Calculated properties

Sr₂Ti₂O₅ in Cc by r²SCAN+U => energy above hull 60 meV/atom, density 4.57 g/cm³
SrCuSe2 in Cmcm by MACE-MPA-0 (machine-learned potential) => formation energy -1.03 eV/atom
amorphous Fe₀.₅₉Co₀.₂₁Hf₀.₂ by r2SCAN (remark: a learned potential made the glass) => density 9.918 g/cm³, mean coordination 12.44, mean bond length 2.680 Å, formation energy -0.006 eV/atom
PbBeSnTe₃ in Imm2 by HSEsol => density of states within about 0.2 eV of the Fermi level 0.085 states/eV per atom
Nb₃TeI₄Cl₃ in P3m1 by HSE06 => calculated band gap 1.56 eV
FrI₂F in P4/mmm by r²SCAN+rVV10 => nearest neighbours (I–F) 2.60 Å, nearest neighbours (Fr–F) 3.12 Å
Fm-3m copper (111)/P-3m1 zirconium disulfide (0001) by r²SCAN+rVV10 (remark: this method failed a lab check: work of separation) => work of separation 0.998 J/m²
P63/mmc Be(10-11) on P4mm PbTiO3(100) by r²SCAN+rVV10 (remark: this method failed a lab check: work of separation) => work of separation 1.45 J/m²
FeAl₂Se₄ in I-4 by r²SCAN shifted to the HSE06 gap => refractive index at long wavelengths 2.20, electronic permittivity 4.85, refractive index at 589 nm 2.28, birefringence at long wavelengths 0.009, birefringence at 589 nm 0.010, Abbe number 20
Fm-3m platinum (110)/P6₃/mmc yttrium fluorosulfide (10-10) by r²SCAN+rVV10 (remark: this method failed a lab check: work of separation) => work of separation 1.42 J/m²
Sc₃Ag₄Ge₄ in Immm by r2SCAN => interband ε2 (0.5 eV) 33, interband ε2 (0.75 eV) 21, interband ε2 (1 eV) 20, interband ε2 (1.25 eV) 18, interband ε2 (1.5 eV) 20, interband ε2 (2 eV) 24
Ga₂SSeTe in Cc, (010) face, 6.9 Å thick by r²SCAN-L => surface electron affinity 4.26 eV